DFT results

As measured, unstrained ZnO (zinc blende, F-43m) has a band gap of 3.27 eV. RPBE predicts that zinc-blende ZnO (under biaxial strain of +1.5% in the (001) plane) has a calculated band gap of 0.60 eV. r²SCAN gives Ho2CrO6 (P21/m) a density of 6.75 g/cm³ and an energy above competing phases of -43 meV/atom. PBEsol+D3(BJ) predicts that InGa3S4 (P3m1) has a hole mass (harmonic mean over directions) of 0.340 m_e. r²SCAN gives BeB2N2 (P3m1) a density of 3.01 g/cm³, an energy above competing phases of 494 meV/atom and a cohesive energy of 5.79 eV/atom. r²SCAN+rVV10 predicts that CaGa2P2 (P63/mmc) has a volume of 20.7 Å³ per atom. GGA-PBEsol gives GaAl2BN4 (I-42m) a hole mass (harmonic mean over directions) of 0.599 m_e. linear response in PBEsol predicts that Ba2AgS2Br2 (I4/mmm) has an electron-phonon coupling λ of 0.21. r²SCAN gives YMgCu4 (F-43m) a width of the hyperbolic range of photon energy of 0.00 eV, a chroma C* of 11, a lightness L* of 82, a redness a* of 5, a yellowness b* of 10 and a least plasma energy over polarisations of 4.64 eV.